r²SCAN predicts that Mn_In in amorphous In2O3 (avg. over sites) (remark: the same calculation in HSE06 failed its lab check; a learned potential made the glass; only 3 of 6 sites gave a value) has a transition level above valence band (0/-1) of 2.18 eV.

r2SCAN+rVV10 predicts that alpha-tin(II) oxide (space group P4/nmm) (at 300 kelvin) has a lattice thermal conductivity of 9.0 W/(m K), an isotopically pure lattice thermal conductivity of 9.2 W/(m K), a lattice thermal conductivity in 100 nm grains of 6.4 W/(m K), a lattice thermal diffusivity of 4.3 mm²/s, an isochoric heat capacity of 2.08 MJ/(m³ K) and a heat capacity weighted anharmonic linewidth percent of frequency of 4.2.

HSE gives the (110) surface of Ba2InSbO6 (space group Fm-3m) (ending in 2 O over Ba2InSbO2, from the bulk band edges) a surface ionization energy of 7.16 eV.

GGA-PBEsol predicts that FePt3B2 (space group Fmm2) has a density of states within about 0.2 eV of the Fermi level of 0.696 states/eV per atom, a spin polarisation near the Fermi level of -43.76 % and a largest spin moment on one atom of 2.430 μB.

r²SCAN gives Cu2HgSiSe3S (space group Cm) a vibrational free energy (50 K) of 31 meV/atom, a vibrational free energy (100 K) of 25 meV/atom, a vibrational free energy (298 K) of -31 meV/atom, a vibrational free energy (600 K) of -175 meV/atom and a vibrational free energy (1000 K) of -426 meV/atom.

HSE06 + SOC predicts that negative charge carriers (e⁻) in antifluorite dilithium telluride (space group Fm-3m) has a Seebeck coefficient at 600 K (doping 1e+18 per cm³) of -547 μV/K, a Seebeck coefficient at 600 K (doping 1e+19 per cm³) of -350 μV/K, a Seebeck coefficient at 600 K (doping 1e+20 per cm³) of -166 μV/K and a Seebeck coefficient at 600 K (doping 1e+21 per cm³) of -47 μV/K.

As measured, Sn on C (diamond) has a work of adhesion of 0.195 J/m² (1173 K, liquid metal, wetting angle). r2SCAN+rVV10 gives the graphite-type C (0001)/Sn (100) interface (remark: this method failed its lab check) a work of separation of 0.41 J/m², a work of adhesion (at most twice the metal's surface energy) of 0.41 J/m² and a contact angle of 108 degrees.

r2SCAN + SOC gives BiCuS (space group P1) (remark: The undoped crystal's own electrons and holes change the coefficient by 10 μV/K or more up to 10²¹ per cm³ at 300 K, up to 10²¹ at 600 K and up to 10²¹ at 900 K, and the second set's often at heavier doping and lower temperature too. Those values, of which some even have their sign reversed, hang on the overlap, and on giving electrons and holes the same relaxation time. r2SCAN can close a real gap. HSE06 gives these bands no gap) a undoped Seebeck coefficient (best conducting, 300 K) of -26 μV/K, a undoped Seebeck coefficient (best conducting, 600 K) of -55 μV/K, a undoped Seebeck coefficient (best conducting, 900 K) of -78 μV/K, a undoped Seebeck coefficient (second, 300 K) of 38 μV/K, a undoped Seebeck coefficient (second, 600 K) of 85 μV/K and a undoped Seebeck coefficient (second, 900 K) of 113 μV/K.

r2SCAN+rVV10 gives elemental phosphorus (P) (space group P-3m1) a rms displacement along one axis at 0 K (P) of 0.054 Å.

r2SCAN+rVV10 shifted to the HSE06 gap predicts that C11H10O2 (space group P21) has an onset of direct absorption at 1 per μm of 3.57 eV, a theoretical onset above band gap of 0.22 eV, an onset of direct absorption at 10 per μm of 3.61 eV, a direct absorption at 589 nm of 0.00 per μm and an efficiency of an ideal solar cell 0.5 μm thick by direct absorption of 0.9 %.

rSCAN gives ordered Hf0.25Zr0.75N (space group Pmmm) (remark: doubtful: it includes the strain energy of another functional's geometry) an energy of formation of -2.01 eV per atom.

r²SCAN predicts that RuCu3Al6 (space group P3m1) has a density of 5.074 g/cm³, a mean distance to the nearest neighbour of 2.475 Å, a lattice constant a of 4.124 Å, a lattice constant c of 10.08 Å and a mean distance from the Ru site to its 11 nearest neighbours of 2.601 Å.

r2SCAN with HSE06 band edges predicts that Cu on Mg's site in CsMgH3 (space group R-3m) (site 6c at 0 0 0.38) (remark: further charges may be stable) has a zero phonon line (hole capture at charge 0) of 2.33 eV and a relaxation energy (hole capture at charge 0) of 1.51 eV.

r²SCAN predicts that Ni2SbTe3 (space group C2/m) has an elastic constant (C46) of -4.5 GPa.

r2SCAN+rVV10 predicts that P63/mmc Mg(0001) on P-421c Pd4S(100) has a work of separation of 3.32 J/m², a shortest distance across of 2.49 Å and a contact potential of -0.997 eV.

N12 predicts that InGaPSb (space group Pmm2) has a lowest optical phonon at the zone centre (negative if imaginary) of 37.15 cm⁻¹.